DFT-PBE run on BaSeS in No. 9 finished: conventional cell volume = 389.2 Å³, number of atoms in the cell = 12, volume per atom = 32.43 Å³
r²SCANh run on HgCr2S4 in Fd-3m finished: conventional cell volume (56 atoms) = 1089 Å³
PET-MAD-S 1.6 (machine-learned potential) run on Mg2SnPb2S5 in No. 160 finished: conventional cell volume (hexagonal axes) = 679.0 Å³, number of atoms in the cell = 30, volume per atom = 22.63 Å³
SevenNet-0 (machine-learned potential) run on Pt3Pd5Mo4 in No. 5 finished: conventional cell volume = 367.1 Å³, number of formula units Z = 2
DFT (r2SCAN) run on TaN2 in No. 164 finished: conventional cell volume = 63.84 Å³, number of formula units Z = 2, volume per atom = 10.64 Å³
PET-OMat-S (machine-learned potential) run on SnAl4Cu4Pd in No. 8 finished: conventional cell volume = 305.7 Å³, number of atoms in the cell = 20
DFT (LDA) run on MgCaSrAsSb in No. 36 finished: conventional cell volume = 553.6 Å³, number of formula units Z = 4
DFT (LDA) run on In2Sc3N5 in No. 166 finished: conventional cell volume (hexagonal axes) = 342.1 Å³, number of formula units Z = 3, volume per atom = 11.40 Å³
DFT (r2SCAN) run on OsZrB4 in No. 55 finished: conventional cell volume = 230.9 Å³, number of atoms in the cell = 24, volume per atom = 9.620 Å³
DFT-PBEsol run on Ba3SrAu4Sn4 in C2/m finished: conventional cell volume = 718.4 Å³, number of formula units Z = 2
DFT (r2SCAN) run on Al2NiTi in No. 63 finished: conventional cell volume (16 atoms) = 229.2 Å³
r²SCAN+rVV10 run on C8H16 in No. 14 finished: conventional cell volume = 350.4 Å³, number of atoms in the cell = 48
DFT (r2SCAN) run on Cu2MgLa2 in No. 127 finished: conventional cell volume (Z = 2) = 246.7 Å³, volume per atom = 24.67 Å³
Stillinger-Weber (force field) run on Zn4SeS2Te in No. 8 finished: conventional cell volume = 366.4 Å³, number of formula units Z = 2, volume per atom = 22.90 Å³
r²SCAN+U run on V2FeO6 in No. 102 finished: conventional cell volume (Z = 2) = 178.6 Å³, volume per atom = 9.920 Å³
DFT-PBEsol run on ZnSe finished: conventional cell volume = 179.2 Å³, number of atoms in the cell = 8
DFT (LDA) run on Zn4SSe2Te in No. 121 finished: conventional cell volume = 355.8 Å³, number of formula units Z = 2
DFT (r2SCAN) run on Zn3N2 in No. 167 (remark: doubtful) finished: conventional cell volume (hexagonal axes, Z = 6) = 339.2 Å³
DFT (LDA) run on marcasite-type FeSe2 in Pnnm (remark: doubtful) finished: conventional cell volume = 94.26 Å³, number of formula units Z = 2, volume per atom = 15.71 Å³
DFT (r2SCAN) run on MoTi in No. 59 finished: conventional cell volume = 256.0 Å³, number of atoms in the cell = 16, volume per atom = 16.00 Å³
DFT (r2SCAN) run on Mg4AgCu in I422 finished: conventional cell volume = 229.5 Å³, number of atoms in the cell = 12
DFT (r2SCAN) run on KNi2Se2 in I4/mmm finished: conventional cell volume (Z = 2) = 199.4 Å³
SevenNet-0 (machine-learned potential) run on OsPbF6 in No. 166 finished: conventional cell volume (hexagonal axes) = 348.2 Å³, number of formula units Z = 3
PBE+D3(BJ) run on AlInAsP in No. 25 finished: conventional cell volume = 96.71 Å³, number of formula units Z = 1
DFT-PBEsol run on Mn2SiO4 in Pnma finished: conventional cell volume (Z = 4) = 316.7 Å³, volume per atom = 11.31 Å³
DFT (r2SCAN) run on Cu2UP2 in No. 164 finished: conventional cell volume = 84.35 Å³, number of atoms in the cell = 5
GFN1-xTB (tight binding) run on Si3Sn2Ge in No. 8 finished: conventional cell volume (Z = 4) = 611.4 Å³, volume per atom = 25.47 Å³
hybrid DFT (HSE06) run on Sn3Ca2O8 in No. 12 finished: conventional cell volume = 359.8 Å³, number of atoms in the cell = 26
DFT-PBEsol run on Ti2N in No. 63 finished: conventional cell volume (24 atoms) = 298.6 Å³
WC run on NiPt2Fe in No. 123 finished: conventional cell volume (4 atoms) = 53.31 Å³
r²SCAN+U run on NaBaFeCmO6 in No. 216 finished: conventional cell volume (40 atoms) = 535.6 Å³, volume per atom = 13.39 Å³
DFT (r2SCAN) run on Fe3Cd2O8 in No. 5 finished: conventional cell volume (Z = 2) = 297.2 Å³